{"compound": "YCuGe2", "space_group": "P21/m", "method": "r²SCAN", "cell volume V (Z = 2) [Å³]": 147.9}
{"compound": "C2PbTi", "space_group": "P3m1", "method": "rev-vdW-DF2", "volume of the conventional unit cell [Å³]": 273.4, "number of atoms in the cell": 16}
{"compound": "Sc2Ru3Pd3C2", "space_group": "P-4m2", "method": "PBE", "cell volume V (10 atoms) [Å³]": 140.5}
{"compound": "Ti7Fe6", "space_group": "R-3m", "method": "SevenNet-0 (machine-learned potential)", "unit-cell volume (hexagonal axes, 39 atoms) [Å³]": 522.6}